{"formula": "ordered In0.25Al0.75N", "sg": "Cm, no. 8", "case": "Si(Al), 2a site at x = 0.5, y = 0, z = 0.5, in equilibrium with the competing phases the host would decompose into", "xc": "r2SCAN with HSE06 band edges", "remark": "further charges may be stable", "E_form (E_F at midgap) [eV]": -0.12}
{"formula": "Zn3TeSe2", "sg": "Cc", "case": "N on Te's site, in the growth that favours it most", "xc": "r2SCAN+rVV10 with HSE06 band edges", "E_form (E_F at midgap) [eV]": 1.67}
{"formula": "Zn2Cu2Ca3As4", "sg": "P-3m1, no. 164", "case": "O(As), defect at 2d (1/3, 2/3, 0.39), optimal synthesis conditions for its formation", "xc": "r2SCAN with HSE06 band edges", "remark": "further charges may be stable", "E_form (E_F at midgap) [eV]": 2.17}
{"formula": "RuMg2LiH7", "sg": "P6_3/mmc, no. 194", "case": "V(H), at (x, y, z) = (1/3, 2/3, 0.25), Wyck. 2c, with the crystal's decomposition products as atomic reservoirs", "xc": "r2SCAN with HSE06 band edges", "remark": "further charges may be stable", "E_form (E_F at midgap) [eV]": -0.22}
{"formula": "IrV3O9", "sg": "C2/c", "case": "interstitial H, in the growth that favours it most", "xc": "r2SCAN with HSE06 band edges", "E_form (E_F at midgap) [eV]": 0.59}
{"formula": "P4ON6", "sg": "Pnnm", "case": "C on O's site, in equilibrium with the phases into which the crystal would decompose", "xc": "r2SCAN with HSE06 band edges", "E_form (E_F at midgap) [eV]": 3.47}
{"formula": "SrSc2Se4O12", "sg": "P-1, no. 2", "case": "O(i), at the defect's most favorable μ limit", "xc": "r2SCAN with HSE06 band edges", "remark": "further charges may be stable", "E_form (E_F at midgap) [eV]": 1.31}
{"formula": "calcium ferrite-type strontium scandate", "case": "O(i), at the defect's most favorable μ limit", "xc": "r2SCAN with HSE06 band edges", "remark": "further charges may be stable", "E_form (E_F at midgap) [eV]": 2.25}
{"formula": "Ca4CN4", "sg": "Pnma, no. 62", "case": "Cu(i), at the defect's most favorable μ limit", "xc": "r2SCAN with HSE06 band edges", "remark": "further charges may be stable", "E_form (E_F at midgap) [eV]": 2.30}
{"formula": "tetragonal strontium stannate", "sg": "I4/mcm, no. 140", "case": "Li(Sr), at the defect's most favorable μ limit", "xc": "r2SCAN with HSE06 band edges", "E_form (E_F at midgap) [eV]": 1.70}
{"formula": "TaAg7S6", "sg": "Pc, no. 7", "case": "Cl(S), 2a (0.94, 0.25, 0.36), allowed μ_i giving the lowest defect ΔH_f", "xc": "r2SCAN with HSE06 band edges", "E_form (E_F at midgap) [eV]": 0.64}
{"formula": "zincblende cadmium selenide", "case": "H(i), at the defect's most favorable μ limit", "xc": "r2SCAN+rVV10 with HSE06 band edges", "E_form (E_F at midgap) [eV]": 1.45}
{"formula": "calcium titanate-type magnesium aluminate", "case": "Tm(Mg), at the defect's most favorable μ limit", "xc": "r2SCAN with HSE06 band edges", "remark": "further charges may be stable", "E_form (E_F at midgap) [eV]": 0.01}
{"formula": "Mg3CaSiN4", "sg": "I4_1/a, no. 88", "case": "La(Ca), at the defect's most favorable μ limit", "xc": "r2SCAN with HSE06 band edges", "remark": "further charges may be stable", "E_form (E_F at midgap) [eV]": -0.64}
{"formula": "Mg2C3", "sg": "Pnnm", "case": "P on C's site, site 4g at 0.21 0.88 0, in the growth that favours it most", "xc": "r2SCAN with HSE06 band edges", "remark": "further charges may be stable", "E_form (E_F at midgap) [eV]": 2.61}
{"formula": "PbSe (lead selenide)", "sg": "Cmcm, no. 63", "case": "V(Se), at the defect's most favorable μ limit", "xc": "r2SCAN+rVV10 with HSE06 band edges", "remark": "further charges may be stable", "E_form (E_F at midgap) [eV]": 0.66}
{"formula": "SrCuScSe2S", "sg": "Cmcm", "case": "La on Sr's site, in the growth that favours it most", "xc": "r2SCAN with HSE06 band edges", "remark": "further charges may be stable", "E_form (E_F at midgap) [eV]": 0.09}
{"formula": "pyrite-type tin dioxide", "case": "Li(i), at the defect's most favorable μ limit", "xc": "r2SCAN with HSE06 band edges", "E_form (E_F at midgap) [eV]": 0.62}
{"formula": "half-Heusler SnCoTa", "case": "V(Ta), at the defect's most favorable μ limit", "xc": "r2SCAN with HSE06 band edges", "E_form (E_F at midgap) [eV]": 3.06}
{"formula": "Sr2ZnMoO6", "sg": "I4/m", "case": "Mo on Zn's site, in the growth that favours it most", "xc": "r2SCAN with HSE06 band edges", "remark": "further charges may be stable", "E_form (E_F at midgap) [eV]": -5.46}
{"formula": "AgIn2SbTe2", "sg": "Cmc21", "case": "Mg on In's site, in the growth that favours it most", "xc": "r2SCAN+rVV10 with HSE06 band edges", "E_form (E_F at midgap) [eV]": 0.46}
{"formula": "lanthanum borogermanate stillwellite", "sg": "P3_1, no. 144", "case": "V(La), at the defect's most favorable μ limit", "xc": "r2SCAN with HSE06 band edges", "remark": "further charges may be stable", "E_form (E_F at midgap) [eV]": 2.39}
{"formula": "H-type La2Si2O7", "sg": "P-1", "case": "Zr on La's site, site 2i at 0.24 0.72 0.35, in the growth that favours it most", "xc": "r2SCAN with HSE06 band edges", "remark": "further charges may be stable", "E_form (E_F at midgap) [eV]": 0.62}
{"formula": "AgTlTe", "sg": "Pnma, no. 62", "case": "V(Tl), at the defect's most favorable μ limit", "xc": "r2SCAN+rVV10 with HSE06 band edges", "E_form (E_F at midgap) [eV]": 0.16}